{"formula": "Na2CuPt2O6", "sg": "C2/m", "xc": "r²SCAN", "Cu-site μ_spin magnitude (incl. SOC) [μ_B]": 0.66}
{"formula": "ordered Cd0.5Zn0.5SiP2", "sg": "I-4", "case": "substitutional lithium on the zinc site, in the growth limit that most favours this defect", "xc": "r2SCAN with HSE06 band edges", "defect formation energy at the valence band maximum (q = +1) [eV]": 1.83, "defect formation energy at the valence band maximum (q = 0) [eV]": 1.21, "defect formation energy at the valence band maximum (q = -1) [eV]": 1.25}
{"formula": "Sr2Ga2Sn3", "sg": "C2/m", "xc": "r²SCAN", "reflectance at 450 nm [%]": 61, "reflectance at 550 nm [%]": 57, "reflectance at 633 nm [%]": 58, "reflectance at 650 nm [%]": 58}
{"formula": "Ba6Tc2ON6", "sg": "R-3", "xc": "r²SCAN", "N_5d(E_F) of Ba in states/(eV·Ba atom)": 0.22, "N_4d(E_F) of Tc in states/(eV·Tc atom)": 1.24, "N_2p(E_F) of O in states/(eV·O atom)": 0.028, "N_2p(E_F) of N in states/(eV·N atom)": 0.29}
{"formula": "LaMnCo2", "sg": "R-3m", "xc": "r²SCAN", "Fermi-level density of states [per eV per atom]": 1.20}
{"formula": "KTlPbI4", "sg": "Cm", "xc": "PBEsol", "electron band mass [m_0]": 0.36}
{"formula": "CeMn(PO4)2", "sg": "P-3m1", "xc": "r2SCAN+U", "V_zz at the Mn nucleus [×10²¹ V/m²]": -3.49, "asymmetry parameter of the electric field gradient at Mn": 0.00, "absolute value of the nuclear quadrupole coupling constant of manganese [MHz]": 27.8, "maximum manganese nuclear quadrupole resonance (NQR) frequency [MHz]": 8.35, "V_zz at the P nucleus [×10²¹ V/m²]": -1.05, "asymmetry parameter of the electric field gradient at P": 0.00}
{"formula": "NiPdCu6", "sg": "P4/mmm", "xc": "r²SCAN", "Fermi-level density of states [per eV per atom]": 0.43}
{"formula": "SrZnGa3", "sg": "I-4m2", "xc": "r²SCAN", "Re ε_r at 633 nm wavelength": 10, "ε_2 at 633 nm": 28}
{"formula": "CaY2O4", "sg": "Cmcm", "case": "calcium-on-yttrium antisite, in the growth limit that most favours this defect", "xc": "r2SCAN with HSE06 band edges", "remark": "further charges may be stable", "defect formation energy at the valence band maximum (q = 0) [eV]": 1.27, "defect formation energy at the valence band maximum (q = -1) [eV]": 2.23}
{"formula": "Rb2KCrI6", "sg": "R-3", "xc": "r2SCAN+U+rVV10", "mean Bader effective charge Q_B of Rb [e]": 0.85, "mean Bader effective charge Q_B of K [e]": 0.81, "mean Bader effective charge Q_B of Cr [e]": 1.29, "mean Bader effective charge Q_B of I [e]": -0.63}
{"formula": "Mn6Ni16P7", "sg": "Fm-3m", "case": "neutral vacancy on the manganese sublattice, Mn-rich conditions", "xc": "r²SCAN", "remark": "ends as Ni on Mn's site beside a vacancy of Ni", "formation energy without structural relaxation [eV]": 1.63, "total magnetic moment change ΔM [μ_B]": 4.1}